formula; symmetry; method; remark; result
Na2BaMgP; P4/nmm; r2SCAN+rVV10; -; total magnetic moment per formula unit 0.00 μB
AlTlS2; No. 15; PBE; -; total magnetic moment 0.00 μB per formula unit
MgLa3N3; No. 123; r2SCAN; -; total spin moment per formula unit 0.25 μB
TcLiNF5; No. 2; r2SCAN; -; total magnetic moment 0.00 μB/formula unit
BaRu2Al5; C2/m; r2SCANh; -; magnetic moment per formula unit 0.00 μB
Mn2CoZnF8; No. 71; PBE; -; net magnetic moment 0.00 μB per formula unit
Zn2Pt8Mg7Ge8; No. 160; r2SCAN; -; total magnetic moment 0.00 μB per formula unit
Nb3BaO6; No. 182; r2SCAN; -; total magnetic moment 0.00 μB per formula unit
Ag32Cu15Ga2O64P15; No. 1; r2SCAN; -; total magnetic moment 0.00 μB per formula unit
molysite (FeCl3); No. 148; LDA; not the ground state; total spin moment per formula unit 4.88 μB
Nb7S8; No. 156; r2SCAN; the magnetic order is undecided; total magnetic moment 0.00 μB per formula unit
ReCrRh6As8; No. 8; HSE06; another spin order may be lower; total magnetic moment 2.24 μB/formula unit